First-principles data

Task: estimate the HSEsol result for La8O48PSb7Ti8 (P312, trigonal).
Answer: unit cell volume (72 atoms) 938.2 Å³

Task: estimate the r²SCAN+D4 result for niobium ditelluride (P-3m1, trigonal).
Answer: unit cell volume (12 atoms) 332.8 Å³

Task: estimate the r²SCAN+rVV10 result for W2S5 (C2/c).
Answer: unit cell volume 528.6 Å³ and number of formula units Z 4

Q: What does WC give for AlB2-type tungsten diboride (P6/mmm, hexagonal)?
A: The unit cell volume is 26.15 Å³ and the number of formula units Z is 1.

Task: estimate the MACE-MPA-0 (machine-learned potential) result for Cd2MgO4Zn (Cmc21, orthorhombic).
Answer: unit cell volume 463.5 Å³ and number of formula units Z 4

Task: estimate the r²SCAN+rVV10 result for rock-salt rubidium fluoride.
Answer: unit cell volume (Z = 4) 174.5 Å³

Q: What does r²SCAN give for Ge2Pt2Th (P4/nmm, tetragonal)?
A: The unit cell volume is 190.5 Å³ and the number of atoms in the cell is 10.

Task: estimate the LDA result for AgZr2 (I4/mmm, tetragonal).
Answer: unit cell volume (6 atoms) 120.1 Å³

Q: What does r²SCAN+U give for CrO4Pt (Cmmm, orthorhombic)?
A: The unit cell volume is 123.1 Å³ and the number of formula units Z is 2.

Task: estimate the PBE result for O4RuTi (Cmmm, orthorhombic).
Answer: unit cell volume (12 atoms) 129.4 Å³

Q: What does r²SCAN+rVV10 give for Pb5STe4 (R-3m, rhombohedral)?
A: The unit cell volume (hexagonal axes) is 972.6 Å³ and the number of atoms in the cell is 30.

Q: What does HSEsol give for kotulskite (palladium monotelluride) (P63/mmc, hexagonal)?
A: The unit cell volume is 82.90 Å³, the number of formula units Z is 2 and the volume per atom is 20.73 Å³.

Q: What does PET-OMat-S+D3(BJ) (machine-learned potential) give for HgPbS2 (P3m1, trigonal)?
A: The unit cell volume is 230.8 Å³, the number of atoms in the cell is 8 and the volume per atom is 28.85 Å³.

Task: estimate the optB86b-vdW result for LiN2Ta (R-3m, rhombohedral).
Answer: unit cell volume (hexagonal axes, Z = 3) 124.6 Å³

Q: What does PET-MAD-S 1.6+D3(BJ) (machine-learned potential) give for Cd4S2SeTe (P-4m2, tetragonal)?
A: The unit cell volume is 224.0 Å³ and the number of atoms in the cell is 8.

Q: What does PBEsol give for GeMgN4SiSn (Cm, monoclinic)?
A: The unit cell volume is 201.3 Å³, the number of formula units Z is 2 and the volume per atom is 12.58 Å³.

Q: What does LDA give for lanthanum hexaboride (Pm-3m, cubic)?
A: The unit cell volume (Z = 1) is 69.07 Å³.

Q: What does HSE06 give for Cu2K2SnTe4 (Fmm2, orthorhombic)?
A: The unit cell volume (36 atoms) is 1092 Å³.

Q: What does vdW-DF2 give for cubic Laves phase Co2Ta?
A: The unit cell volume is 323.0 Å³, the number of atoms in the cell is 24 and the volume per atom is 13.46 Å³.

Task: estimate the HSE06 result for BaAu2InSn (I-4m2).
Answer: unit cell volume 264.0 Å³ and number of formula units Z 2

Task: estimate the PBEsol result for Ge4N3P5 (R3, rhombohedral).
Answer: unit cell volume (hexagonal axes, Z = 3) 500.0 Å³

Task: estimate the Stillinger-Weber (force field) result for Cd4SSe2Te (Pm, monoclinic).
Answer: unit cell volume 227.2 Å³ and number of formula units Z 1

Task: estimate the PBEsol result for β-silicon nitride (P63/m, hexagonal).
Answer: unit cell volume 146.3 Å³, number of formula units Z 2 and volume per atom 10.45 Å³

Task: estimate the PBE result for Ge4Si3Sn (P-43m, cubic).
Answer: unit cell volume 190.6 Å³, number of atoms in the cell 8 and volume per atom 23.83 Å³